Calculated properties

With r²SCAN, we obtain for Ge2 Rh1 U1 in Immm an E above hull of 0.0 meV/atom, a cohesive energy (E$_{coh}$) of 5.31 eV per atom, an electronic density of states at the Fermi level N(E$_{F}$) of 0.65 per eV per atom, a band-structure Sommerfeld coefficient γ$_{band}$ of 6.12 mJ/(mol K²), a calculated density of 10.52 g/cm3 and a ΔH$_{f}$ (incl. SOC) of -0.641 eV per atom.
Calculations on α-quartz-type FePO4 in P3121 with r²SCAN+U yield a constant-volume heat capacity (Cv, 50 K) of 21.6 J/(mol K), a constant-volume heat capacity (Cv, 100 K) of 43.2 J/(mol K), a constant-volume heat capacity (Cv, 200 K) of 75.6 J/(mol K), a constant-volume heat capacity (Cv, 298 K) of 97.2 J/(mol K), a constant-volume heat capacity (Cv, 600 K) of 129.0 J/(mol K) and a constant-volume heat capacity (Cv, 1000 K) of 141.0 J/(mol K).
With r²SCAN, we obtain for Al3 Hf1 Ni12 in P4/mmm an E above hull of 7 meV/atom, a cohesive energy (E$_{coh}$) of 5.00 eV per atom, an electronic density of states at the Fermi level N(E$_{F}$) of 0.55 per eV per atom, a band-structure Sommerfeld coefficient γ$_{band}$ of 21.0 mJ/(mol K²), a calculated density of 8.80 g/cm3 and a ΔH$_{f}$ (incl. SOC) of -0.437 eV per atom.
With r²SCAN, we obtain for Fe4 Ge2 Lu1 in Pnnm an E above hull of 28 meV/atom, a cohesive energy (E$_{coh}$) of 4.67 eV per atom, an electronic density of states at the Fermi level N(E$_{F}$) of 0.45 per eV per atom, a band-structure Sommerfeld coefficient γ$_{band}$ of 7.35 mJ/(mol K²) and a calculated density of 8.82 g/cm3.
Calculations on ZrCuGe in Pnma with r²SCAN yield an E above hull of 5 meV/atom, a cohesive energy (E$_{coh}$) of 5.13 eV per atom, an electronic density of states at the Fermi level N(E$_{F}$) of 0.40 per eV per atom, a band-structure Sommerfeld coefficient γ$_{band}$ of 2.82 mJ/(mol K²) and a calculated density of 7.81 g/cm3.
Calculations on Nb2 Sb4 Sn4 Ta1 V1 in I4mm with PBEsol+DMFT yield a Sommerfeld coefficient of 25.78 mJ/(mol K²).
With r²SCAN+rVV10, we obtain for Rh1 Si1 Te3 in R$\bar{3}$ a 50 K vibrational entropy of 23.0 J/(mol K), a 100 K vibrational entropy of 66.0 J/(mol K), a 200 K vibrational entropy of 131.5 J/(mol K), a 298 K vibrational entropy of 176.5 J/(mol K), a 600 K vibrational entropy of 260.0 J/(mol K) and a 1000 K vibrational entropy of 323.0 J/(mol K).
With r²SCAN, we obtain for Ag1 Ca2 Ga5 in Cmcm an E above hull of 51 meV/atom, a cohesive energy (E$_{coh}$) of 3.08 eV per atom, an electronic density of states at the Fermi level N(E$_{F}$) of 0.35 per eV per atom, a band-structure Sommerfeld coefficient γ$_{band}$ of 6.56 mJ/(mol K²) and a calculated density of 5.43 g/cm3.
Calculations on Co5 Mn1 Sb1 in P4/mmm with PBEsol+DMFT yield a Sommerfeld coefficient of 42.049 mJ/(mol K²).
Calculations on AuSn4 with Cu on 2 of 4 Au sites and Zn on 5 of 16 Sn sites with r²SCAN (remark: it fails the test of stability) yield a volumetric change from elements to compound of 4.34 %, a formation enthalpy of -0.0180 eV/atom and an energy with respect to the most stable combination of other phases of 0.072 eV/atom.
With r²SCAN, we obtain for Mo3 N4 Ta3 in P4mm an E above hull of 62 meV/atom, a cohesive energy (E$_{coh}$) of 6.85 eV per atom, an electronic density of states at the Fermi level N(E$_{F}$) of 0.30 per eV per atom, a band-structure Sommerfeld coefficient γ$_{band}$ of 7.0 mJ/(mol K²), a calculated density of 12.72 g/cm3 and a ΔH$_{f}$ (incl. SOC) of -0.857 eV per atom.
Calculations on TaFeNi2 in I4/mmm with PBEsol+DMFT yield a Sommerfeld coefficient of 40.80 mJ/(mol K²).